Calculated properties

formula  space group  system  method  result
As3Ga5Se3  No. 25  temperature: 300 K  r²SCAN+rVV10  median vg of heat-carrying phonons along the κ_max direction 1.6 km/s; κ-weighted median phonon lifetime for transport along the most conductive direction 32 ps
rubidium palladium sulfide (Rb2Pd3S4)  No. 69  temperature: 300 K  r2SCAN  median heat-carrier speed in the least thermally conductive direction 0.95 km/s; median relaxation time of heat-carrying phonons along the lowest-κ direction 11 ps
nickel platinum sulfide (Ni2PtS6)  No. 12  temperature: 300 K  r²SCAN+rVV10  median heat-carrier speed in the least thermally conductive direction 1.4 km/s; median relaxation time of heat-carrying phonons along the lowest-κ direction 91 ps
strontium ruthenium iridium oxide (SrRuIrO6)  No. 149  temperature: 600 K  r2SCAN  median heat-carrier speed in the least thermally conductive direction 1.6 km/s; median relaxation time of heat-carrying phonons along the lowest-κ direction 6.6 ps